optB88-vdW gives cubic Cu3AuN (Pm-3m) a K0 of 152 GPa. DFT-r2SCAN predicts that KCr3S5 (C2/m) has a K0 of 58 GPa. r2SCAN+rVV10 with HSE06 band edges gives P212121 Ag2GeO3(011) on Pnma SnSe(100) a barrier height for holes going from Ag2GeO3 to SnSe of -1.15 eV and a barrier height for electrons going from SnSe to Ag2GeO3 of -0.89 eV. r2SCAN with HSE06 band edges predicts that lithium at the zinc position in trigonal MgZn4O5 (P3m1) (1a position (0, 0, 0.4), optimal growth conditions for forming this defect) (remark: further charges may be stable) has a formation energy for EF in the middle of the band gap of 0.64 eV. r2SCAN with HSE06 band edges gives fluorine at the oxygen position in rhombohedral Ba2BiSbO6 (R-3) a transition level (+1/−1) above Ev of 2.43 eV. DFT-HSE06 gives tetragonal SiSe2 (I-42d) a formation enthalpy of -0.52 eV/atom. Experimentally, SiSe2 (phase not stated) has a formation enthalpy of -177.6 kJ/mol, or -0.6136 eV/atom (single crystal, 298.15 K, fluorine combustion calorimetry). LAK predicts that tetragonal MnFe5Al6 (P4/mmm) (+3.38% [110]/[001] shear strain) has an average DOS within approximately ±0.4 eV of the Fermi level of 0.698 states/eV per atom, a spin polarization near the Fermi level of -54.62 % and a largest atomic spin magnetic moment of 3.198 Bohr magnetons. DFT-r2SCAN gives Sr on GaSb(110) an interfacial energy of -2.63 J m-2.